Computed values

Task: estimate the PET-MAD-S 1.6 (machine-learned potential) result for Y3ZnAl2 [P4/mmm].
Answer: cell volume V (Z = 1) 139.2 Å³ and volume per atom 23.20 Å³